Computed values

CaCO3(10-14) deposited on ZnSiN2(010)
functional: r2SCAN+rVV10
work per unit area to separate the interface into two free surfaces: 1.17 J m⁻²
minimum distance across the interface d_min: 1.74 Å
potential step due to the interface dipole: -1.34 eV

GdIr2B2 (Fddd)
functional: r²SCAN
450 nm reflectance: 41 %
550 nm reflectance: 38 %
633 nm reflectance: 38 %
650 nm reflectance: 38 %